Simulation summary

NbNiSi in Imm2, orthorhombic was studied in PBEsol+DMFT, where its electronic heat capacity coefficient γ equals 3.636 mJ/(mol K²). Ca<sub>3</sub>CoC<sub>4</sub> in C2/m, monoclinic ((100)-plane biaxial strain: +1%) was studied in PBEsol+DMFT, where its electronic heat capacity coefficient γ equals 18.048 mJ/(mol K²).